Simulation summary

Calculations on Y<sub>2</sub>NiF<sub>8</sub> (yttrium nickel fluoride) [C2/m, #12] with PBEsol+DMFT yield a largest local d moment surviving at long times in the paramagnet of 1.928 Bohr magnetons and a highest instantaneous on-site magnetic moment of the d electrons of 1.946 Bohr magnetons.